Simulation summary

PET-OMat-S (machine-learned potential) gives B2Nb2SO7 (Cm) a unit-cell volume (Z = 2) of 251.8 Å³. DFT-HSE06 gives Ca6Mg3AgAu2 (Cmmm) a unit-cell volume of 674.5 Å³ and a number of formula units Z of 2. DFT-r2SCAN predicts that tetragonal neodymium scandium antimonide (NdScSb) (I4/mmm) has a unit-cell volume (12 atoms) of 330.7 Å³ and a volume per atom of 27.56 Å³. rev-vdW-DF2 gives trigonal Sc₂PCl₂ (P-3m1) a unit-cell volume (Z = 1) of 105.5 Å³. DFT-HSE06 gives hexagonal Sc₄SnN₂S (P-6m2) a unit-cell volume (8 atoms) of 124.2 Å³. Stillinger-Weber (force field) predicts that orthorhombic cadmium mercury sulfide (CdHgS₂) (Pmn2₁) has a unit-cell volume of 199.9 Å³ and a number of formula units Z of 2. r2SCAN+rVV10 gives tetragonal samarium molybdenum zinc antimonide (Sm₁₆MoZn₇Sb₃₂) (I-42m) a unit-cell volume (Z = 2) of 3006 Å³. Stillinger-Weber (force field) predicts that tetragonal ordered ZnSe₀.₂Te₀.₈ (I-4) has a unit-cell volume of 543.3 Å³ and a number of atoms in the cell of 20. r2SCAN+rVV10 gives tetragonal B₂AsP (P-4m2) a unit-cell volume of 50.32 Å³ and a number of atoms in the cell of 4. DFT-PBEsol predicts that orthorhombic cobalt nickel boride (Co₃NiB₂) (Fmm2) has a unit-cell volume of 200.7 Å³ and a number of formula units Z of 4. DFT-PBE predicts that orthorhombic titanium vanadium germanide (TiVGe₂) (Pmm2) has a unit-cell volume of 61.61 Å³ and a number of atoms in the cell of 4. DFT-PBEsol predicts that Ga4PAs3 (Pm) has a unit-cell volume (8 atoms) of 175.8 Å³. DFT-PBE predicts that α-Ga has a unit-cell volume of 164.5 Å³ and a number of atoms in the cell of 8. DFT-PBEsol gives rhombohedral indium gallium oxide (InGaO₃) (R32) a unit-cell volume (hexagonal axes) of 334.3 Å³, a number of formula units Z of 6 and a volume per atom of 11.14 Å³. DFT-r2SCAN predicts that tetragonal zirconium molybdenum selenide (ZrMoSe) (P4/nmm) has a unit-cell volume of 120.7 Å³, a number of formula units Z of 2 and a volume per atom of 20.11 Å³. DFT-r2SCAN predicts that Ca2BiVO6 (Cmc21) has a unit-cell volume of 587.6 Å³ and a number of formula units Z of 4.